RaYF₅ (C2/c) by DFT (r2SCAN) → volume per atom 15.7 Å3/atom
Ti₃N₂ (Immm) by r²SCAN+rVV10 → bulk modulus K 219 GPa
C₁₅H₁₃NO₅S (P1̄) by r²SCAN+rVV10 → EFG Vzz (N) -2.52 ×10²¹ V/m², asymmetry parameter η of the N EFG tensor 0.07, size of the N NMR quadrupolar coupling CQ 1.24 MHz, highest N NQR frequency 0.955 MHz, EFG Vzz (S) -18.2 ×10²¹ V/m², asymmetry parameter η of the S EFG tensor 0.20
ScVO₂(SeO₃)₂ (P2₁/c) by DFT (r2SCAN) → ratio of bulk to shear moduli (K/G) 1.26, P-wave velocity VP 4.45 km/s, shear wave velocity 2.76 km/s, average sound velocity 3.05 km/s, Debye characteristic temperature 380 K, minimal lattice thermal conductivity (k_min) 0.98 W/mK
La₁₀In₃Te₃ (P6̄2m) by DFT (r2SCAN) → partial DOS of La 5d states at EF per eV and La atom 0.94, partial DOS of La 4f states at EF per eV and La atom 0.087, partial DOS of In 5s states at EF per eV and In atom 0.012, partial DOS of In 5p states at EF per eV and In atom 0.56, partial DOS of Te 5s states at EF per eV and Te atom 0.011, partial DOS of Te 5p states at EF per eV and Te atom 0.053
Ga₂SbOCl₇ (P2₁/m) by r²SCAN+rVV10 → distance to the convex hull 2 meV/atom, atomisation energy per atom 3.29 eV per atom, crystallographic density Dx 3.00 g/cc, formation energy with SOC -1.387 eV per atom
GeSb₂O₇ (C222₁) by r²SCAN+rVV10 → crystallographic density Dx 6.66 g/cc, decomposition energy ΔEd (compound minus competing phases) 62 meV/atom, atomisation energy per atom 4.51 eV per atom
VW₂Mo₅ (I4/mmm) by DFT (r2SCAN) → mean interband ε″ (800–2500 nm) 27